Calculated properties

Formula; Symmetry; Theory; Remark; Result
3R-tungsten diselenide; #160; rev-vdW-DF2; -; volume of the conventional unit cell (hexagonal axes, 9 atoms) 185.9 Å³
PtS2; P-3m1; PBE+D3(BJ); -; volume of the conventional unit cell (Z = 1) 51.77 Å³
Li2BaIn; #59; DFT (r2SCAN); -; "unit-cell volume 241.0 Å³; number of formula units Z 2"
SnMoO4; #14; DFT (r2SCAN); -; unit cell volume (Z = 4) 277.2 Å³
Fe2CoPd; #10; EAM (force field); -; "unit cell volume 49.55 Å³; number of formula units Z 1"
Cd2PCl; #166; PET-OMAD-S (machine-learned potential); -; "unit-cell volume (hexagonal axes) 260.1 Å³; number of formula units Z 3; volume per atom 21.68 Å³"
Ni2HfO5; Cmcm; r²SCAN+U; -; cell volume (Z = 4) 367.7 Å³
TiAuZnIn; #216; DFT (r2SCAN); -; "unit cell volume (16 atoms) 278.8 Å³; volume per atom 17.42 Å³"
rock-salt strontium oxide; #225; DFT (PBE); -; "unit cell volume 140.2 Å³; number of atoms in the cell 8"
MnCo2As; #63; DFT (r2SCAN); -; "cell volume V 204.8 Å³; number of atoms in the cell 16"
CaCd2Sb2; #164; DFT (r2SCAN); -; "volume of the conventional unit cell (5 atoms) 144.7 Å³; volume per atom 28.94 Å³"
GdNi2RhB; #123; DFT (r2SCAN); -; "unit cell volume (Z = 1) 67.65 Å³; volume per atom 13.53 Å³"
ZrTaNi2Au2Al2; #156; PET-OMat-S (machine-learned potential); -; "unit-cell volume (Z = 1) 130.1 Å³; volume per atom 16.26 Å³"
PdPt2Te2; P-1; DFT (r2SCAN); -; "volume of the unit cell 201.5 Å³; number of formula units Z 2; volume per atom 20.15 Å³"
BaSrHfPtO6; #8; r²SCAN+D3(BJ)-ATM; -; "unit cell volume 266.1 Å³; number of atoms in the cell 20"
HgZn2O3; R3; DFT (PBEsol); -; "cell volume (hexagonal axes) 484.3 Å³; number of atoms in the cell 36"
Zn6TiO8; #225; DFT (PBEsol); -; cell volume (Z = 4) 620.7 Å³
InGaAlP3; #156; PBE+D3; -; conventional cell volume (Z = 1) 133.2 Å³
InBNAs; #156; PET-OMat-S (machine-learned potential); -; "cell volume V 61.07 Å³; number of atoms in the cell 4; volume per atom 15.27 Å³"
B2 HfCo; -; DFT (PBE); not the ground state; unit-cell volume (Z = 1) 31.63 Å³
NiSe2 (nickel diselenide); #166; r²SCAN+D3(BJ); -; "volume of the unit cell (hexagonal axes) 179.0 Å³; number of formula units Z 3"
InAl3P2As2; #25; PET-OMat-S (machine-learned potential); -; cell volume (8 atoms) 187.7 Å³
Al3NP2; #186; DFT (PBEsol); -; unit-cell volume (12 atoms) 201.6 Å³
In4PN3; #215; DFT (r2SCAN); -; "unit cell volume (Z = 1) 143.0 Å³; volume per atom 17.87 Å³"